First-principles data

CsBiSnS₃ (space group P2₁/m) | r²SCAN+rVV10 | Bader partial charge averaged over Cs sites: 0.82 e | Bader partial charge averaged over Bi sites: 1.38 e | Bader partial charge averaged over Sn sites: 0.87 e | Bader partial charge averaged over S sites: -1.02 e
Ag2AlCr2S6 (space group C2/m) | r2SCAN meta-GGA (remark: may be too low, without LO-TO splitting) | highest lattice vibrational frequency: 421 1/cm
CsCaCuF6 (space group Imma) | r2SCAN meta-GGA | electron band mass: 3.00 mₑ
thortveitite-type indium digermanate (space group C2/m) | HISS | calculated Eg^dir: 5.201 eV; vs experiment: band gap 4.43 eV
Cd₂Sn₂Sb₃P (space group C2) | r²SCAN+rVV10 | shear modulus G: 22.0 GPa | modulus of elasticity in tension: 57.5 GPa | ν: 0.31 | crystal density: 5.60 g/cm3 | bulk modulus −V(∂P/∂V): 49.2 GPa | A^U: 0.68
Mg₃Rh₅P₂ (space group P4/mbm) | r2SCAN meta-GGA | partial DOS of Rh 4d states at EF per eV and Rh atom: 0.32 | partial DOS of P 3p states at EF per eV and P atom: 0.21
B₄CO₄ (space group I-4) | DFT-LDA | electron band mass: 0.54 mₑ
V₆Mo₅Rh (space group Immm) | r2SCAN meta-GGA | atomic volume: 14.1 Å³ per atom
HfSn (space group P2₁3) | DFT (PBEsol) | crystal density: 11.26 g/cm3 | E_hull (compound itself excluded from the hull): 103 meV per atom | density of states at the Fermi energy: 0.89 per eV per atom
LaMg₄Ag (space group P-62m) | r2SCAN meta-GGA | dNN(Mg–Ag): 2.70 angstrom | dNN(La–Ag): 3.17 angstrom
amorphous B51N41H8 at 2.849 g/cm³ | r²SCAN+rVV10 (remark: a learned potential made the glass; this method failed its lab check; its conductivities tend to be low) | Allen-Feldman thermal conductivity at 100 K: 0.466 W m-1 K-1 | Allen-Feldman thermal conductivity at 150 K: 0.881 W m-1 K-1 | Allen-Feldman thermal conductivity at 200 K: 1.30 W m-1 K-1 | Allen-Feldman thermal conductivity at 250 K: 1.68 W m-1 K-1 | Allen-Feldman thermal conductivity at 400 K: 2.47 W m-1 K-1 | Allen-Feldman thermal conductivity at 500 K: 2.78 W m-1 K-1
TiNb₃Se₆ (space group P6₃22), double counting: fixed, bands: pbesol, kelvin: 600 | PBEsol+DMFT at 600 K with a fixed double counting, paramagnetic | calculated paramagnetic-phase band gap from dynamical mean-field theory: 0.0 eV | DMFT mass enhancement: 2.91 | Sommerfeld coefficient γ per formula unit from DMFT: 99.7 mJ/(mol K²) | largest PM-state long-lived site magnetic moment along one axis calculated with DMFT: 1.03 μ_B | largest DMFT instantaneous on-site magnetic moment (z component): 1.69 μ_B